Nb6C5 (P3_112) | DFT (r2SCAN) | convex hull distance ΔE_hull 0.0 meV atom⁻¹ | energy of cohesion 7.67 eV atom⁻¹ | total density of states (TDOS) at E_F 0.32 per eV per atom | unenhanced Sommerfeld coefficient γ 8.2 mJ/(mol K²) | D_calc 7.62 g/cm^3
NbGaAl2 (I-4m2) | DFT (r2SCAN) | convex hull distance ΔE_hull 22 meV atom⁻¹ | energy of cohesion 4.55 eV atom⁻¹ | total density of states (TDOS) at E_F 0.14 per eV per atom | unenhanced Sommerfeld coefficient γ 1.36 mJ/(mol K²) | D_calc 5.76 g/cm^3
La2Pt4Ga3Sn (P-4m2) | DFT (r2SCAN) | convex hull distance ΔE_hull 5 meV atom⁻¹ | energy of cohesion 5.28 eV atom⁻¹ | total density of states (TDOS) at E_F 0.49 per eV per atom | unenhanced Sommerfeld coefficient γ 11.6 mJ/(mol K²) | D_calc 11.33 g/cm^3 | E_form (SOC) -1.027 eV atom⁻¹
Sr2RuIrIn4 (Amm2) | DFT (r2SCAN) | convex hull distance ΔE_hull 105 meV atom⁻¹ | energy of cohesion 3.72 eV atom⁻¹ | total density of states (TDOS) at E_F 0.56 per eV per atom | unenhanced Sommerfeld coefficient γ 10.48 mJ/(mol K²) | D_calc 7.92 g/cm^3 | E_form (SOC) -0.388 eV atom⁻¹
CaLa2PdIn3Ge2 (Amm2) | DFT (r2SCAN) | convex hull distance ΔE_hull 1 meV atom⁻¹ | energy of cohesion 4.03 eV atom⁻¹ | total density of states (TDOS) at E_F 0.37 per eV per atom | unenhanced Sommerfeld coefficient γ 7.92 mJ/(mol K²) | D_calc 6.89 g/cm^3
Mg6PtAu2 (P-62m) | DFT (r2SCAN) | convex hull distance ΔE_hull 0.0 meV atom⁻¹ | energy of cohesion 3.12 eV atom⁻¹ | total density of states (TDOS) at E_F 0.31 per eV per atom | unenhanced Sommerfeld coefficient γ 6.66 mJ/(mol K²) | D_calc 7.10 g/cm^3 | E_form (SOC) -0.590 eV atom⁻¹
YMg3Pt2 (C2/m) | DFT (r2SCAN) | convex hull distance ΔE_hull 74 meV atom⁻¹ | energy of cohesion 4.24 eV atom⁻¹ | total density of states (TDOS) at E_F 0.44 per eV per atom | unenhanced Sommerfeld coefficient γ 6.18 mJ/(mol K²) | D_calc 7.42 g/cm^3 | E_form (SOC) -0.781 eV atom⁻¹
Sc5Mg2Ir2Pd (P4/mbm) | DFT (r2SCAN) | convex hull distance ΔE_hull 87 meV atom⁻¹ | energy of cohesion 4.82 eV atom⁻¹ | total density of states (TDOS) at E_F 0.97 per eV per atom | unenhanced Sommerfeld coefficient γ 22.8 mJ/(mol K²) | D_calc 6.13 g/cm^3 | E_form (SOC) -0.617 eV atom⁻¹
TiIrPdZn (I-4m2) | DFT (r2SCAN) | convex hull distance ΔE_hull 61 meV atom⁻¹ | energy of cohesion 5.06 eV atom⁻¹ | total density of states (TDOS) at E_F 0.32 per eV per atom | unenhanced Sommerfeld coefficient γ 3.04 mJ/(mol K²) | D_calc 11.95 g/cm^3 | E_form (SOC) -0.705 eV atom⁻¹
NpOSe (P4/nmm) | DFT (r2SCAN) | convex hull distance ΔE_hull 0.0 meV atom⁻¹ | energy of cohesion 5.99 eV atom⁻¹ | total density of states (TDOS) at E_F 0.06 per eV per atom | unenhanced Sommerfeld coefficient γ 0.42 mJ/(mol K²) | D_calc 10.38 g/cm^3 | E_form (SOC) -2.733 eV atom⁻¹
HfRh5As (P4/mmm) | DFT (r2SCAN) | convex hull distance ΔE_hull 27 meV atom⁻¹ | energy of cohesion 5.85 eV atom⁻¹ | total density of states (TDOS) at E_F 0.64 per eV per atom | unenhanced Sommerfeld coefficient γ 10.57 mJ/(mol K²) | D_calc 11.96 g/cm^3 | E_form (SOC) -0.642 eV atom⁻¹
Mg2Pd3Zn2 (Cmmm) | DFT (r2SCAN) | convex hull distance ΔE_hull 82 meV atom⁻¹ | energy of cohesion 3.20 eV atom⁻¹ | total density of states (TDOS) at E_F 0.28 per eV per atom | unenhanced Sommerfeld coefficient γ 4.69 mJ/(mol K²) | D_calc 7.63 g/cm^3
Ta2PdSe4S2 (C2/m) | r2SCAN+rVV10 | convex hull distance ΔE_hull 0.0 meV atom⁻¹ | energy of cohesion 5.09 eV atom⁻¹ | total density of states (TDOS) at E_F 0.14 per eV per atom | unenhanced Sommerfeld coefficient γ 2.88 mJ/(mol K²) | D_calc 7.26 g/cm^3 | E_form (SOC) -0.853 eV atom⁻¹
NbSiSb (P4/nmm) | DFT (r2SCAN) | convex hull distance ΔE_hull 0.0 meV atom⁻¹ | energy of cohesion 5.01 eV atom⁻¹ | total density of states (TDOS) at E_F 0.16 per eV per atom | unenhanced Sommerfeld coefficient γ 1.11 mJ/(mol K²) | D_calc 7.35 g/cm^3 | E_form (SOC) -0.462 eV atom⁻¹
Ra5Al5Pb (P-6m2) | DFT (r2SCAN) | convex hull distance ΔE_hull 0.0 meV atom⁻¹ | energy of cohesion 2.86 eV atom⁻¹ | total density of states (TDOS) at E_F 0.37 per eV per atom | unenhanced Sommerfeld coefficient γ 9.6 mJ/(mol K²) | D_calc 6.11 g/cm^3 | E_form (SOC) -0.312 eV atom⁻¹
Mg2Ni2PtZn5 (P4/mbm) | DFT (r2SCAN) | convex hull distance ΔE_hull 87 meV atom⁻¹ | energy of cohesion 2.88 eV atom⁻¹ | total density of states (TDOS) at E_F 0.29 per eV per atom | unenhanced Sommerfeld coefficient γ 6.9 mJ/(mol K²) | D_calc 8.01 g/cm^3 | E_form (SOC) -0.299 eV atom⁻¹
RhPt2Ag (P4/mmm) | DFT (r2SCAN) | convex hull distance ΔE_hull 45 meV atom⁻¹ | energy of cohesion 4.93 eV atom⁻¹ | total density of states (TDOS) at E_F 0.78 per eV per atom | unenhanced Sommerfeld coefficient γ 7.36 mJ/(mol K²) | D_calc 16.16 g/cm^3 | E_form (SOC) -0.003 eV atom⁻¹
Pt8In2Bi (P4/mmm) | DFT (r2SCAN) | convex hull distance ΔE_hull 31 meV atom⁻¹ | energy of cohesion 5.11 eV atom⁻¹ | total density of states (TDOS) at E_F 0.46 per eV per atom | unenhanced Sommerfeld coefficient γ 12.0 mJ/(mol K²) | D_calc 17.3 g/cm^3 | E_form (SOC) -0.277 eV atom⁻¹
UPtGe (Pnma) | DFT (r2SCAN) | convex hull distance ΔE_hull 0.0 meV atom⁻¹ | energy of cohesion 5.87 eV atom⁻¹ | total density of states (TDOS) at E_F 0.56 per eV per atom | unenhanced Sommerfeld coefficient γ 3.99 mJ/(mol K²) | D_calc 13.94 g/cm^3 | E_form (SOC) -0.859 eV atom⁻¹
ZrNi4Zn8 (I4/mmm) | DFT (r2SCAN) | convex hull distance ΔE_hull 10 meV atom⁻¹ | energy of cohesion 3.04 eV atom⁻¹ | total density of states (TDOS) at E_F 0.53 per eV per atom | unenhanced Sommerfeld coefficient γ 16.2 mJ/(mol K²) | D_calc 8.16 g/cm^3
VMn2Co (Fm-3m) | DFT (r2SCAN) | convex hull distance ΔE_hull 30 meV atom⁻¹ | energy of cohesion 4.16 eV atom⁻¹ | total density of states (TDOS) at E_F 0.71 per eV per atom | unenhanced Sommerfeld coefficient γ 6.72 mJ/(mol K²) | D_calc 7.31 g/cm^3
La2IrAl3 (P6_3/mmc) | DFT (r2SCAN) | convex hull distance ΔE_hull 20 meV atom⁻¹ | energy of cohesion 5.01 eV atom⁻¹ | total density of states (TDOS) at E_F 0.58 per eV per atom | unenhanced Sommerfeld coefficient γ 8.16 mJ/(mol K²) | D_calc 7.19 g/cm^3 | E_form (SOC) -0.717 eV atom⁻¹
Rh6Ga5Si (Immm) | DFT (r2SCAN) | convex hull distance ΔE_hull 42 meV atom⁻¹ | energy of cohesion 5.00 eV atom⁻¹ | total density of states (TDOS) at E_F 0.32 per eV per atom | unenhanced Sommerfeld coefficient γ 9.1 mJ/(mol K²) | D_calc 10.24 g/cm^3
Cu2Ag5Au4 (P2/m) | DFT (r2SCAN) | convex hull distance ΔE_hull 37 meV atom⁻¹ | energy of cohesion 3.28 eV atom⁻¹ | total density of states (TDOS) at E_F 0.26 per eV per atom | unenhanced Sommerfeld coefficient γ 6.7 mJ/(mol K²) | D_calc 13.12 g/cm^3 | E_form (SOC) -0.030 eV atom⁻¹
La10As3Se7 (C2/m) | r2SCAN+rVV10 | convex hull distance ΔE_hull 1 meV atom⁻¹ | energy of cohesion 5.70 eV atom⁻¹ | total density of states (TDOS) at E_F 0.46 per eV per atom | unenhanced Sommerfeld coefficient γ 21.6 mJ/(mol K²) | D_calc 6.31 g/cm^3
CuPtCrO6 (C2/c) | r2SCAN+U | convex hull distance ΔE_hull 175 meV atom⁻¹ | total density of states (TDOS) at E_F 0.44 per eV per atom | unenhanced Sommerfeld coefficient γ 9.27 mJ/(mol K²) | D_calc 7.36 g/cm^3 | E_form (SOC) -0.986 eV atom⁻¹
Ac2ZnFeO6 (C2/m) | r2SCAN+U | convex hull distance ΔE_hull 0.0 meV atom⁻¹ | total density of states (TDOS) at E_F 0.12 per eV per atom | unenhanced Sommerfeld coefficient γ 2.7 mJ/(mol K²) | D_calc 8.91 g/cm^3 | E_form (SOC) -2.724 eV atom⁻¹
CaLa4Y15 (P4/mmm) | DFT (r2SCAN) | convex hull distance ΔE_hull 56 meV atom⁻¹ | energy of cohesion 3.92 eV atom⁻¹ | total density of states (TDOS) at E_F 0.92 per eV per atom | unenhanced Sommerfeld coefficient γ 43.6 mJ/(mol K²) | D_calc 4.58 g/cm^3
VMo2Si (Ama2) | DFT (r2SCAN) | convex hull distance ΔE_hull 0.0 meV atom⁻¹ | energy of cohesion 5.61 eV atom⁻¹ | total density of states (TDOS) at E_F 0.46 per eV per atom | unenhanced Sommerfeld coefficient γ 4.32 mJ/(mol K²) | D_calc 8.07 g/cm^3
Li8Pr7Ge10 (Cmmm) | DFT (r2SCAN) | convex hull distance ΔE_hull 0.0 meV atom⁻¹ | total density of states (TDOS) at E_F 0.14 per eV per atom | unenhanced Sommerfeld coefficient γ 8.2 mJ/(mol K²) | D_calc 5.63 g/cm^3
Cr2RhIr5 (Amm2) | DFT (r2SCAN) | convex hull distance ΔE_hull 38 meV atom⁻¹ | energy of cohesion 6.20 eV atom⁻¹ | total density of states (TDOS) at E_F 0.76 per eV per atom | unenhanced Sommerfeld coefficient γ 14.32 mJ/(mol K²) | D_calc 17.78 g/cm^3 | E_form (SOC) -0.199 eV atom⁻¹
Ti6N (P-31m) | DFT (r2SCAN) | convex hull distance ΔE_hull 22 meV atom⁻¹ | energy of cohesion 5.30 eV atom⁻¹ | total density of states (TDOS) at E_F 0.75 per eV per atom | unenhanced Sommerfeld coefficient γ 12.46 mJ/(mol K²) | D_calc 4.65 g/cm^3